{"formula": "Cu2InAlSeS3", "sg": "P1", "case": "(010) surface, ending in Cu over S, from the bulk band edges", "xc": "HSE06 hybrid DFT", "surface electron affinity [eV]": 4.2}
{"formula": "V6MnFe", "sg": "Pm-3", "xc": "r2SCAN meta-GGA", "magnetic transition temperature (MFA) [K]": 501, "paramagnetic Curie–Weiss temperature [K]": -436}
{"formula": "hexagonal CdS(0001)A/NiTiO3(0001) stack", "xc": "r²SCAN+rVV10 with HSE06 band edges", "ΔE_v (film relative to the substrate) [eV]": 0.55, "ΔE_c (film relative to the substrate) [eV]": -1.43}
{"formula": "zinc blende CoO", "sg": "F-43m, cubic", "case": "300 K", "xc": "r²SCAN+U", "100 × F_cubic/F_harmonic at classical thermal displacements": 22, "percentage contribution of four-phonon processes to the scattering of heat-carrying phonons": 19, "percentage contribution of tunneling to thermal conductivity": 1}
{"formula": "Hf6C5", "sg": "C2/m, monoclinic", "case": "ISPIN = 1", "xc": "r2SCAN meta-GGA", "calculated density [g/cc]": 12.51, "cohesive energy (E_coh) [eV per atom]": 7.97, "electronic DOS g(E_F) [per eV per atom]": 0.206}
{"formula": "InAlAs2(001) covered by Yb3Si5", "xc": "r²SCAN with HSE06 band edges", "remark": "this method failed a lab check: a barrier's change between two contacts on one III–V crystal; this method failed a lab check: a barrier's change between two nitrides or other such compounds on Si or Ge", "barrier height Φ_Bn [eV]": 0.28, "barrier height Φ_Bp [eV]": 1.08}
{"formula": "SrMg2Pt2", "sg": "I4/mmm", "xc": "r2SCAN meta-GGA", "N_4d(E_F) of Sr in states/(eV·Sr atom)": 0.34, "N_5d(E_F) of Pt in states/(eV·Pt atom)": 0.19}
{"formula": "BiSnSe", "sg": "Cm, monoclinic", "xc": "r²SCAN+rVV10", "reflectance at a wavelength of 450 nm [%]": 59, "reflectance at a wavelength of 550 nm [%]": 56, "reflectance at a wavelength of 633 nm [%]": 57, "reflectance at a wavelength of 650 nm [%]": 57}
{"formula": "PdAg2Au3", "sg": "P21/m, monoclinic", "xc": "r2SCAN meta-GGA", "mean imaginary part of the interband dielectric function from 800 to 2500 nm": 22}
{"formula": "RhTe6I3", "sg": "R-3c, rhombohedral", "xc": "r²SCAN+rVV10", "computed minimum vertical gap between the valence and conduction bands [eV]": 1.11, "computed band gap including spin-orbit coupling [eV]": 1.00}
{"formula": "YNiC2", "sg": "Amm2, orthorhombic", "xc": "r2SCAN meta-GGA", "position of the reflectivity dip [nm]": 440, "reflectivity at the bottom of the spectral dip [%]": 32}
{"formula": "layered perovskite Sr2RuO4", "sg": "I4/mmm", "xc": "RPBE", "sound velocity, longitudinal [km s⁻¹]": 5.95, "transverse speed of sound [km s⁻¹]": 3.29, "Debye characteristic temperature [K]": 449, "experimental value": "Debye temperature = 417 K (polycrystal, calorimetric, low-temperature limit, fit 4-12 K, relaxation calorimetry)"}
{"formula": "CrMnRhGa", "sg": "F-43m, cubic", "xc": "r2SCAN meta-GGA", "magnetization M [Bohr magnetons per atom]": 0.3}
{"formula": "BaSnCl6", "sg": "Cc", "xc": "r²SCAN+rVV10", "computed band gap [eV]": 3.2}
{"formula": "Ti4NbS5Se5", "sg": "P3m1", "xc": "DFT-LDA", "DOS near E_F (about ±0.4 eV) [states/eV per atom]": 0.411}
{"formula": "RuIrZnGa", "sg": "F-43m, cubic", "xc": "r2SCAN meta-GGA", "modulus of elasticity in shear [GPa]": 98.5, "Young's modulus [GPa]": 259, "transverse contraction ratio": 0.31, "calculated density [g/cc]": 13.2, "B [GPa]": 230, "universal elastic anisotropy index": 0.48}